orthorhombic CsGeOF (Pna2₁) was studied in HSE06, where its volume of the conventional unit cell (Z = 4) equals 421.4 Å³.
orthorhombic Pb₂O₃ (Cmcm) was studied in LDA, where its volume of the conventional unit cell equals 298.1 Å³ and its number of formula units Z equals 4.
monoclinic Cu₁₆Zn₈InSn₇Te₇Se₂₄Cl (Cm) was studied in HSEsol, where its volume of the conventional unit cell (128 atoms) equals 3068 Å³ and its volume per atom equals 23.97 Å³.
YZrGa3 (Cmcm) was studied in r2SCAN, where its volume of the conventional unit cell equals 402.4 Å³, its number of atoms in the cell equals 20 and its volume per atom equals 20.12 Å³.
tetragonal BaZn₁₂ (I4/mmm) was studied in r2SCAN, where its volume of the conventional unit cell (26 atoms) equals 433.2 Å³.
Within PBEsol, trigonal Ba₂CdO₃ (P3̄m1) is found to have a volume of the conventional unit cell of 107.0 Å³ and a number of atoms in the cell of 6.
Within r2SCAN, orthorhombic ScCd₂ (Cmcm) is found to have a volume of the conventional unit cell (12 atoms) of 257.8 Å³.
pyrite-type CdO₂ was studied in PBE0, where its volume of the conventional unit cell equals 150.1 Å³ and its number of formula units Z equals 4.